Computed values

r2SCAN run on orthorhombic Rb2MgH4 in Pnma, orthorhombic finished: wavenumber of the most intense Raman band = 1370 cm-1, percent area of the most intense Raman band = 59, absolute Raman scattering efficiency of the strongest line = 160 ×10⁻⁹ per cm per sr, Raman scattering efficiency integrated over the whole spectrum = 270 ×10⁻⁹ per cm per sr, average electronic contribution to the dielectric constant = 2.67
r2SCAN run on tetragonal CsY(BH4)4 in I41/a, tetragonal finished: valence-band separation Ev1 − Ev2 = 0.00 eV
r2SCAN run on La8Ge5Bi in I-4 finished: principal EFG component Vzz at the Bi site = 13.3 ×10²¹ V/m², Bi-site field-gradient asymmetry parameter = 0.00, Bi quadrupolar coupling constant CQ (absolute value) = 136 MHz, position of the highest-frequency peak in the bismuth NQR spectrum = 22.6 MHz
r2SCAN run on keatite (SiO2) finished: crystallographic density Dx = 2.44 g/cc, energy relative to competing phases = 11 meV per atom, E_coh = 6.46 eV per atom [experiment: SiO2 (phase not stated): density 2.65 g/cm³ (crystalline), cohesive energy 1857 kJ/mol (atomisation enthalpy)]